Compound; Symmetry; Case; experiment; Method; Remark; Result
BiCa2Ba2PO; I4mm, tetragonal; conduction-band electrons; -; HSE06 + spin-orbit coupling; -; "thermoelectric power at 300 K and a carrier density of 1e+18 cm⁻³ -323 uV/K; thermoelectric power at 300 K and a carrier density of 1e+19 cm⁻³ -147 uV/K; thermoelectric power at 300 K and a carrier density of 1e+20 cm⁻³ -48 uV/K"
amorphous Al28.57Mg14.29O57.14; -; interstitial C atom (C_i); -; HSE; "this method failed its lab check; a learned potential made the glass"; "std. dev. of the +3/+2 charge transition level (above VBM, over sites) 0.41 eV; std. dev. of the +2/+1 charge transition level (above VBM, over sites) 0.35 eV; std. dev. of the +1/0 charge transition level (above VBM, over sites) 0.54 eV; std. dev. of the 0/-1 charge transition level (above VBM, over sites) 0.24 eV; std. dev. of the -1/-2 charge transition level (above VBM, over sites) 0.65 eV; std. dev. of the -2/-3 charge transition level (above VBM, over sites) 0.54 eV"
Zn7Nb6; R-3m, rhombohedral; -; -; r²SCAN; -; "vibrational contribution to the free energy at 50 K 32 meV per atom; vibrational contribution to the free energy at 100 K 29 meV per atom; vibrational contribution to the free energy at 200 K 13 meV per atom; vibrational contribution to the free energy at 298 K -14 meV per atom; vibrational contribution to the free energy at 600 K -141 meV per atom; vibrational contribution to the free energy at 1000 K -369 meV per atom"
Zn3TiMg2; P4/mmm, tetragonal; -; -; r²SCAN; -; "unscreened Drude ħω_p 4.50 eV; smallest principal Drude plasma energy ħω_p 3.57 eV; energy of the lowest-lying plasmon 13.76 eV; plasmonic FOM (−Re ε/Im ε) at 633 nm 0.19; fraction of incident sunlight absorbed by an opaque specimen 35 %; daylight transmittance of a 10 nm film 19 %"
C12H13ClO4; P-1, triclinic; -; -; r²SCAN+rVV10; -; "hole effective mass along a direction 18° from [1−11] 14 mₑ; hole effective mass along a direction 8° from [1−1−1] 23 mₑ; hole effective mass along a direction 17° from [11−1] 42 mₑ"
ScCmO4; P4/mmm, tetragonal; -; -; r²SCAN; -; calculated band gap in the presence of spin-orbit coupling 0.00 eV
NbAgCs2Se4; Fddd, orthorhombic; at 300 kelvin; -; r²SCAN+rVV10; -; "lattice thermal conductivity along the a axis 0.76 W/(m·K); b-axis lattice thermal conductivity 0.38 W/(m·K); lattice part of the thermal conductivity along c 0.30 W/(m·K)"
ZrSc2Te4; C2/m, monoclinic; -; -; r²SCAN+rVV10; -; C46 4.8 GPa
CrMoC (11-20) surface; P3m1, trigonal; 4.4 Å thick; -; GGA-PBEsol; -; E_surf 3.47 J m⁻²
Ag4Pd2Ca; I4/mmm, tetragonal; -; -; SOGGA; -; compression modulus 112 GPa
TiNpK2O6; Fm-3m, cubic; -; -; r²SCAN; -; formation energy per atom -2.89 eV/atom
bcc Fe; Im-3m; (310) surface; Fe (Im-3m): mean surface energy = 2.1 J/m² (generally measured just below the melting point); r²SCAN+rVV10; -; E_surf 2.80 J m⁻²
Al2Ga3N3P2; R3m, rhombohedral; -; -; HSE; -; DOS near EF (about ±0.2 eV) 0.036 states/eV per atom
SnAu2Pd9; P4/mmm, tetragonal; -; -; r²SCAN; -; "modulus of rigidity 45.0 GPa; elastic modulus 124 GPa; Poisson coefficient 0.38; ρ_calc 13 g/cc; B 174 GPa; universal elastic anisotropy (AU) 1.6"
Pd12Y3La; P4/mmm, tetragonal; -; -; r²SCAN; -; formation energy per atom -0.87 eV/atom
Sr4BiTe2Br; I4/mmm; (100) surface, 6.6 Å film; -; r²SCAN; -; VBM depth below vacuum 3.92 eV
β-Sr2GeN2; -; -; -; r²SCAN + spin-orbit coupling; The undoped crystal's own electrons and holes change the coefficient by 10 μV/K or more up to 10²⁰ per cm³ at 300 K, up to 10²⁰ at 600 K and up to 10²⁰ at 900 K, and the second set's often at heavier doping and lower temperature too. Those values, of which some even have their sign reversed, hang on the overlap, and on giving electrons and holes the same relaxation time. r2SCAN can close a real gap. HSE06 gives these bands a gap of 0.01 eV; "thermoelectric power of the undoped crystal at 600 K with density-of-states scattering -5 uV/K; thermoelectric power of the undoped crystal at 900 K with density-of-states scattering -13 uV/K"
Al6Sr4PoO12; I-43m, cubic; -; -; r²SCAN; -; "conduction-band density-of-states effective mass 0.35 mₑ; CB effective density of states at 300 K 5.3e+18 cm⁻³; energy of the next conduction band above the lowest one 1.71 eV; effective mass of holes 6.1 mₑ; density-of-states mass md* for holes 17 mₑ; valence-band effective DOS at 300 K 1.7e+21 cm⁻³"
V3CsF9; P6/mmm, hexagonal; -; -; r²SCAN+U; -; "absolute value of the nuclear quadrupole coupling constant of vanadium 6.54 MHz; highest-frequency V NQR line 1.39 MHz"
BaZnSe2O6; P21/c, monoclinic; -; -; r²SCAN; -; volume 16.4 Å3/atom
PbSe2; Pa-3; +2.4% biaxial strain in the (111) plane, other dimensions held; -; HSE; without LO-TO splitting; highest Γ-point phonon frequency 277 cm⁻¹
Ca8Au2Bi; C2/m; -; -; r²SCAN; -; "absorption cross section per unit volume of a small sphere in water from 400 to 700 nm 35 μm²/μm³; absorption cross section per unit volume of a small sphere in water from 700 to 1350 nm 6.8 μm²/μm³"
Mn2NiZn; P4mm; -; -; r²SCAN; -; "mean Mn Bader volume 12.6 Å3; mean Ni Bader volume 13.5 Å3; mean Zn Bader volume 13.3 Å3"
SnPt3La4; Pmm2, orthorhombic; -; -; r²SCAN; -; ρλ along the worst axis 69.6 ×10⁻¹⁶ Ω m²
PdSe2 on MoS2; -; -; -; r²SCAN+rVV10 with HSE06 band edges; this method failed a lab check: barrier for holes; valence band offset (MoS2 relative to PdSe2) -0.230 eV
Co9Ge4B2; I-42m, tetragonal; -; -; r²SCAN; -; "ρ_calc 8.73 g/cc; energy relative to competing phases 25 meV per atom; cohesive energy (E_coh) 4.80 eV/atom; density of states at the Fermi level 0.40 per eV per atom"
ScAsS3; Pnma, orthorhombic; free holes; -; r²SCAN + spin-orbit coupling; The undoped crystal's own electrons and holes change the coefficient by 10 μV/K or more up to 10¹⁸ per cm³ at 900 K, and the second set's often at heavier doping and lower temperature too. Those values hang on the gap, and on giving electrons and holes the same relaxation time. r2SCAN usually makes a gap too narrow. HSE06 gives these bands a gap of 1.58 eV; "thermoelectric power at 600 K and a carrier density of 1e+18 cm⁻³ 660 uV/K; thermoelectric power at 600 K and a carrier density of 1e+19 cm⁻³ 462 uV/K; thermoelectric power at 600 K and a carrier density of 1e+20 cm⁻³ 267 uV/K; thermoelectric power at 600 K and a carrier density of 1e+21 cm⁻³ 90 uV/K"
LiNaB2N2H10; P-1, triclinic; N vacancy (VN), 2i site at (0.11, 0.76, 0.14), in equilibrium with the host's decomposition products; -; r²SCAN with HSE06 band edges; -; "formation energy E_f of the defect with charge +1 for a Fermi level at the top of the valence band -1.75 eV; formation energy E_f of the defect with charge 0 for a Fermi level at the top of the valence band 2.13 eV; formation energy E_f of the defect with charge -1 for a Fermi level at the top of the valence band 5.24 eV"
Fm-3m PbSe(100) on P4/nmm AgLaOS(001); -; -; -; r²SCAN+rVV10; -; shortest film–substrate distance 2.59 Å
Ti12K2O25; P1, triclinic; -; -; HSE; -; magnetization M 0.00 μ_B/atom
amorphous 58.8TiO2·17.6Al2O3·23.5HfO2; -; -; -; r²SCAN+rVV10; a learned potential made the glass; "harmonic lattice specific heat CV at 500 K 0.634 kJ/(kg K); harmonic lattice specific heat CV at 600 K 0.661 kJ/(kg K)"
SnCdCaO4; Imma, orthorhombic; -; -; r²SCAN; -; "shortest Sn–O distance 2.04 Å; shortest Ca–O distance 2.20 Å; shortest Cd–O distance 2.28 Å"